Cu8O3S (No. 111); MACE-MPA-0+D3(BJ) (machine-learned potential) (remark: doubtful: it relaxed to a cell whose proportions differ from the given one's by over 8%); unit cell volume: 166.8 Å³; number of formula units Z: 1
Mg2AgInS4 (Fmm2); r2SCAN; cell volume V (Z = 4): 753.0 Å³
Ti2Ta2O9 (No. 141); r2SCAN; conventional cell volume (52 atoms): 660.4 Å³; volume per atom: 12.70 Å³
GdCuMnGe2 (I-4m2); PBEsol; cell volume V: 168.3 Å³; number of atoms in the cell: 10
Fr3FeCl5 (No. 63); r²SCAN+U+rVV10; cell volume V (Z = 4): 1158 Å³
MgZrIn (No. 129); rSCAN; cell volume: 135.5 Å³; number of formula units Z: 2
ZnO (Cmc21); PET-OMAD-S (machine-learned potential); volume of the conventional unit cell (Z = 4): 94.48 Å³; volume per atom: 11.81 Å³
Na2Te (Fm-3m); r2SCAN; cell volume (Z = 4): 385.7 Å³
BaAl2Mn2O8 (No. 147); PBEsol; unit-cell volume (13 atoms): 203.4 Å³
RbGaGe (P4/nmm); r²SCAN+rVV10; volume of the unit cell (6 atoms): 161.7 Å³; volume per atom: 26.95 Å³
hcp Zn (P63/mmc); PET-OMAD-S (machine-learned potential); unit cell volume (2 atoms): 28.32 Å³
AuGa4AlSb6 (No. 156); r²SCAN+D3(BJ)+SOC; unit cell volume (Z = 1): 341.4 Å³
Nb3WC4 (Pm-3m); LDA; unit cell volume (8 atoms): 85.37 Å³
Ba2SrV2O8 (No. 166); PBEsol; cell volume V (hexagonal axes): 587.4 Å³; number of formula units Z: 3
HClO (No. 82); r²SCAN+D4; volume of the unit cell: 492.5 Å³; number of formula units Z: 8
TiSn4S5Se5 (No. 8); rVV10; cell volume: 744.2 Å³; number of atoms in the cell: 30; volume per atom: 24.81 Å³
Fe8GaGe2 (No. 71); r2SCAN; volume of the conventional unit cell: 282.5 Å³; number of atoms in the cell: 22; volume per atom: 12.84 Å³
CsTaTe3 (Cmc21); r2SCAN; unit cell volume: 746.6 Å³; number of formula units Z: 4; volume per atom: 37.33 Å³
V2Mo3 (No. 166); PBEsol; cell volume (hexagonal axes): 215.2 Å³; number of atoms in the cell: 15; volume per atom: 14.35 Å³
NiV2Se4 (P-1); r2SCAN; conventional cell volume (Z = 1): 120.4 Å³; volume per atom: 17.21 Å³
H8N2ClF (F-43m); PET-MAD-S 1.6+D3(BJ) (machine-learned potential); volume of the conventional unit cell: 365.7 Å³; number of formula units Z: 4
K2Au2ZrTe4 (C222); LAK; unit cell volume: 620.5 Å³; number of atoms in the cell: 18; volume per atom: 34.47 Å³
LaInO3 (R-3); HSE06; unit cell volume (hexagonal axes): 3727 Å³; number of formula units Z: 48
CaTaO3 (Pm-3m); PBE; cell volume (5 atoms): 64.17 Å³